At the r2SCAN + spin-orbit coupling level, holes in CdZr4(PO4)6 (space group R-3) shows an absolute Seebeck coefficient S(T = 600 K) at doping level N = 1e+18 cm⁻³ of 708 μV/K, an absolute Seebeck coefficient S(T = 600 K) at doping level N = 1e+19 cm⁻³ of 510 μV/K, an absolute Seebeck coefficient S(T = 600 K) at doping level N = 1e+20 cm⁻³ of 312 μV/K and an absolute Seebeck coefficient S(T = 600 K) at doping level N = 1e+21 cm⁻³ of 122 μV/K. At the HSE06 + spin-orbit coupling level, p-type conduction in SnZnAg2TeS3 (space group Cm) shows an absolute Seebeck coefficient S(T = 600 K) at doping level N = 1e+18 cm⁻³ of 692 μV/K, an absolute Seebeck coefficient S(T = 600 K) at doping level N = 1e+19 cm⁻³ of 494 μV/K, an absolute Seebeck coefficient S(T = 600 K) at doping level N = 1e+20 cm⁻³ of 298 μV/K and an absolute Seebeck coefficient S(T = 600 K) at doping level N = 1e+21 cm⁻³ of 113 μV/K. According to r2SCAN + spin-orbit coupling, electrons in Y2Pt2O7 (space group Fd-3m) has an absolute Seebeck coefficient S(T = 600 K) at doping level N = 1e+18 cm⁻³ of -658 μV/K, an absolute Seebeck coefficient S(T = 600 K) at doping level N = 1e+19 cm⁻³ of -460 μV/K, an absolute Seebeck coefficient S(T = 600 K) at doping level N = 1e+20 cm⁻³ of -266 μV/K and an absolute Seebeck coefficient S(T = 600 K) at doping level N = 1e+21 cm⁻³ of -98 μV/K. According to HSE06 + spin-orbit coupling, electrons in Na2MgPb (space group P63/mmc) has an absolute Seebeck coefficient S(T = 600 K) at doping level N = 1e+18 cm⁻³ of -6 μV/K, an absolute Seebeck coefficient S(T = 600 K) at doping level N = 1e+20 cm⁻³ of -40 μV/K and an absolute Seebeck coefficient S(T = 600 K) at doping level N = 1e+21 cm⁻³ of -65 μV/K. According to r2SCAN + spin-orbit coupling, p-type conduction in rubidium lithium sulfide RbLiS (space group P4/nmm) has an absolute Seebeck coefficient S(T = 600 K) at doping level N = 1e+18 cm⁻³ of 752 μV/K, an absolute Seebeck coefficient S(T = 600 K) at doping level N = 1e+19 cm⁻³ of 554 μV/K, an absolute Seebeck coefficient S(T = 600 K) at doping level N = 1e+20 cm⁻³ of 360 μV/K and an absolute Seebeck coefficient S(T = 600 K) at doping level N = 1e+21 cm⁻³ of 187 μV/K. At the r2SCAN + spin-orbit coupling level, holes in CuH (space group P63mc) (remark: The undoped crystal's own electrons and holes change the coefficient by 10 μV/K or more up to 10¹⁸ per cm³ at 600 K and up to 10¹⁹ at 900 K, and the second set's often at heavier doping and lower temperature too. Those values hang on the gap, and on giving electrons and holes the same relaxation time. r2SCAN usually makes a gap too narrow. HSE06 gives these bands a gap of 1.46 eV) shows an absolute Seebeck coefficient S(T = 600 K) at doping level N = 1e+18 cm⁻³ of 637 μV/K, an absolute Seebeck coefficient S(T = 600 K) at doping level N = 1e+19 cm⁻³ of 461 μV/K, an absolute Seebeck coefficient S(T = 600 K) at doping level N = 1e+20 cm⁻³ of 271 μV/K and an absolute Seebeck coefficient S(T = 600 K) at doping level N = 1e+21 cm⁻³ of 118 μV/K. According to HSE06 + spin-orbit coupling, p-type conduction in MgSrP2O7 (space group P21/c) (remark: The holes are so heavy that they may hop rather than move in bands, which the calculation assumes) has an absolute Seebeck coefficient S(T = 600 K) at doping level N = 1e+18 cm⁻³ of 809 μV/K, an absolute Seebeck coefficient S(T = 600 K) at doping level N = 1e+19 cm⁻³ of 610 μV/K, an absolute Seebeck coefficient S(T = 600 K) at doping level N = 1e+20 cm⁻³ of 412 μV/K and an absolute Seebeck coefficient S(T = 600 K) at doping level N = 1e+21 cm⁻³ of 211 μV/K. According to r2SCAN + spin-orbit coupling, p-type conduction in MoW2Se4S2 (space group P3m1) (remark: The undoped crystal's own electrons and holes change the coefficient by 10 μV/K or more up to 10¹⁸ per cm³ at 600 K and up to 10¹⁹ at 900 K, and the second set's often at heavier doping and lower temperature too. Those values, of which some even have their sign reversed, hang on the gap, and on giving electrons and holes the same relaxation time. r2SCAN usually makes a gap too narrow. HSE06 gives these bands a gap of 0.84 eV) has an absolute Seebeck coefficient S(T = 600 K) at doping level N = 1e+18 cm⁻³ of 502 μV/K, an absolute Seebeck coefficient S(T = 600 K) at doping level N = 1e+19 cm⁻³ of 347 μV/K, an absolute Seebeck coefficient S(T = 600 K) at doping level N = 1e+20 cm⁻³ of 169 μV/K and an absolute Seebeck coefficient S(T = 600 K) at doping level N = 1e+21 cm⁻³ of 68 μV/K.